First-principles data

* Cs₂Cu₃ZnF₁₂ in #166: r2SCAN volume per atom 14.9 Å³ per atom
* VPd14Pt in P4/mmm: r2SCAN ρλ figure of merit along the worst transport axis 11.9 ×10⁻¹⁶ Ω m², spin polarization of the current 6 %